Simulation summary

crystal, space group, functional, remark, result
Co1 Cu1 Ni1, Imm2, DFT (PBE), another spin order may be lower, net magnetic moment 2.26 μB/formula unit
MnGa2, P4/mmm, rSCAN, other calculations of this phase find no net moment, magnetic moment 2.05 μB per formula unit